Computed values

| Formula | Space group | Theory | Result |
|---|---|---|---|
| Ba3P4(110) (Fdd2)/ZnS(100) (F-43m) interface | - | r²SCAN+rVV10 with HSE06 band edges | VBO (Ba3P4 − ZnS) 1.18 eV; CBO (Ba3P4 − ZnS) -1.15 eV |
| CdZnSi2As4 | I-4 | r²SCAN + spin-orbit coupling | SOC-induced split-off energy of the valence band 0.29 eV; valence-band spin splitting Δv 6 meV; valence-band spin-splitting coefficient α 0.26 eV Å; spin splitting ΔCB 0.00 meV |
| orthorhombic HfZrNi | Ima2 | r2SCAN meta-GGA | heat of formation -0.31 eV atom⁻¹ |
| trigonal Ge2NbF9 | P-3c1 | r²SCAN+rVV10 | density 3.72 g/cm3; decomposition energy ΔEd (compound minus competing phases) 31 meV atom⁻¹; E_coh per atom 4.67 eV atom⁻¹ |